{"compound": "GaNiIr2", "space_group": "Fm-3m", "method": "r²SCAN", "mean net atomic charge of Ir from Bader analysis [e]": -0.63, "mean net atomic charge of Ni from Bader analysis [e]": 0.42, "mean net atomic charge of Ga from Bader analysis [e]": 0.85}
{"compound": "WCaF6", "space_group": "R-3", "method": "HSE", "high-frequency dielectric constant ε_∞": 2.06, "refractive index n": 1.43, "refractive index anisotropy (Δn)": 0.014, "sub-gap reflectivity R": 0.032, "high-frequency polarizability α_∞ [Å³ per formula unit]": 8.23}
{"compound": "Ag3GaP2O8", "space_group": "C2/m", "system": "hole transport", "method": "r2SCAN + SOC", "peak thermoelectric power factor per relaxation time at 300 K [×10¹⁰ W/(m K² s)]": 15, "peak thermoelectric power factor per relaxation time at 600 K [×10¹⁰ W/(m K² s)]": 14, "peak thermoelectric power factor per relaxation time at 900 K [×10¹⁰ W/(m K² s)]": 12}
{"compound": "PuRbI4", "space_group": "C2/m", "method": "r2SCAN+rVV10", "saturation magnetisation μ_0M_s [T]": 0.21}
{"compound": "MnCr3Hf2", "space_group": "R-3m", "system": "+2.4% strain applied along the [11-20] axis", "method": "HSE", "remark": "without LO-TO splitting", "highest Γ-point phonon frequency [cm^-1]": 346}
{"compound": "Ba2MgSi2O7", "space_group": "P-421m", "method": "r²SCAN", "energy above the convex hull [meV atom⁻¹]": 0.0, "cohesive energy per atom [eV per atom]": 6.14, "calculated density [g/cm3]": 4.24, "observed": "Ba2MgSi2O7 (phase not stated): density 4.26 g/cm³ (Eu-doped)"}
{"compound": "MnAlF5", "space_group": "Cmcm", "method": "r2SCAN+U", "energy above the convex hull [meV atom⁻¹]": 12, "calculated density [g/cm3]": 3.47, "observed": "MnAlF5 (Ama2): density 3.52 g/cm³ (pycnometry)"}
{"compound": "P41212 Ti5Si4(001) on P-6m2 WN(10-10)", "method": "r2SCAN+rVV10", "work of separation [J/m^2]": 2.69, "shortest distance across the interface [angstrom]": 1.86, "contact potential across the interface [eV]": -0.67}
{"compound": "CaGa2P2", "space_group": "P63/mmc", "system": "N on P's site, in the growth that favours it most", "method": "r2SCAN with HSE06 band edges", "formation energy (charge 0, Fermi level at VBM) [eV]": 1.23, "formation energy (charge -1, Fermi level at VBM) [eV]": 1.94, "formation energy (charge -2, Fermi level at VBM) [eV]": 2.77}
{"compound": "Ga4AlPAs4", "space_group": "R3m", "system": "-1.5% biaxial strain in the (0001) plane", "method": "PET-OMat-S+D3(BJ) (machine-learned potential)", "min. optical phonon freq. at Γ (imag. as negative) [cm^-1]": 41.49}
{"compound": "ErKS2", "space_group": "R-3m", "method": "GGA-PBEsol", "remark": "not the ground state; without LO-TO splitting", "highest Γ-point phonon frequency [cm^-1]": 259}
{"compound": "chalcopyrite CaGeN2 (110) on a monoclinic LaNbO4 (22-1) substrate", "method": "r2SCAN+rVV10", "work of separation [J/m^2]": 1.81, "shortest distance across the interface [angstrom]": 1.84, "potential step due to the interface dipole [eV]": -0.85}
{"compound": "double perovskite Ba2LiIO6", "method": "r²SCAN", "electron density-of-states effective mass [m0]": 0.62, "effective DOS N_c (T = 300 K) [per cm³]": 1.2e+19, "energy separation to the next conduction band [eV]": 2.70, "effective mass of holes [m0]": 2.6, "density-of-states mass m_d* for holes [m0]": 8.2, "hole effective density of states (Nv) at 300 K [per cm³]": 5.9e+20}
{"compound": "AlIr4La2Ge3", "space_group": "P-4m2", "method": "r²SCAN", "remark": "metallic, and in good metals electrons carry most of the heat", "bulk-to-shear modulus ratio": 3.33, "longitudinal acoustic velocity [km/s]": 4.39, "sound velocity v_T (shear mode) [km/s]": 2.03, "mean acoustic wave velocity [km/s]": 2.29, "Debye temperature [K]": 257, "lower limit of lattice thermal conductivity [W/m·K]": 0.67}
{"compound": "PtIrZr2GeSb", "space_group": "Pmm2", "method": "r²SCAN", "computed E_g (direct) [eV]": 1.43}
{"compound": "Cd2MgO3", "space_group": "P3m1", "method": "GGA-PBEsol", "min. optical phonon freq. at Γ (imag. as negative) [cm^-1]": 38.08, "average κ_L at 300 K [W/m·K]": 12.69, "κ_L (⊥ c, 300 K) [W/m·K]": 15.00, "phonon thermal conductivity along the c-axis at 300 K [W/m·K]": 8.081, "average κ_L at 300 K (isotopically pure) [W/m·K]": 13.21}
{"compound": "Ag2SiS3", "space_group": "Cmc21", "method": "r²SCAN", "mean atomic volume [Å³ per atom]": 21.3}
{"compound": "Zn3Au4Ag2", "space_group": "C2/m", "method": "r²SCAN", "remark": "metallic, and in good metals electrons carry most of the heat", "bulk-to-shear modulus ratio": 4.93, "longitudinal acoustic velocity [km/s]": 3.43, "sound velocity v_T (shear mode) [km/s]": 1.37, "mean acoustic wave velocity [km/s]": 1.55, "Debye temperature [K]": 183, "lower limit of lattice thermal conductivity [W/m·K]": 0.54}
{"compound": "AlAgSc3", "space_group": "Cmcm", "method": "r²SCAN", "saturation magnetisation μ_0M_s [T]": 0.17, "spin polarization at the Fermi level [%]": 27}
{"compound": "Fr3NaLi2B2O6", "space_group": "P-1", "method": "r²SCAN", "B 2p electron count per atom (filled states)": 1.1, "barycentre of the filled part of the B 2p band referenced to the valence band edge E_v [eV]": -3.53, "O 2p electron count per atom (filled states)": 5.2, "barycentre of the filled part of the O 2p band referenced to the valence band edge E_v [eV]": -1.97}
{"compound": "lithium niobate-type TiMgO3", "system": "chlorine substitutional on oxygen (ClO)", "method": "r2SCAN with HSE06 band edges", "remark": "further charges may be stable", "photoluminescence linewidth at 300 K for recombination of a valence-band hole with the defect in charge state 0 [eV]": 0.63}
{"compound": "Pt2MgSr2", "space_group": "Immm", "method": "r²SCAN", "unscreened plasma energy of the conduction electrons [eV]": 4.60, "lowest principal unscreened plasma frequency [eV]": 3.59, "lowest-energy plasmon [eV]": 6.74, "quasi-static Q_LSPR (−ε_1/ε_2) at 633 nm": 0.29, "fraction of incident sunlight absorbed by an opaque specimen [%]": 46, "luminous transmittance T_lum for a 10 nm thin film [%]": 45}
{"compound": "MgSbS2I", "space_group": "C2/m", "method": "r2SCAN+rVV10", "conduction-band effective mass [m0]": 0.48}
{"compound": "Al2AgNi", "space_group": "R3m", "method": "GGA-PBEsol", "DOS within ~0.2 eV of E_F [states/eV per atom]": 0.450, "mean Fermi speed [10⁵ m/s]": 5.292, "isotropic shear modulus μ (Hill approximation) [GPa]": 43.82, "isotropic Young's modulus in the Voigt–Reuss–Hill (VRH) scheme [GPa]": 116.9, "c11 [GPa]": 166.5, "c12 [GPa]": 97.49}